Simulation summary

Ca2TcO4 (I4/mmm) / MACE-MPA-0 (machine-learned potential) / volume of the unit cell (Z = 2): 180.5 Å³